Simulation summary

| Compound | Symmetry | Theory | Largest Pockels coefficient [pm/V] | Largest n3r [pm/V] | Largest n3r over the permittivity along the field [pm/V] |
|---|---|---|---|---|---|
| gamma-In2Se3 | P61 | r2SCAN and r2SCAN+rVV10 | 3.52 | 61.1 | 3.22 |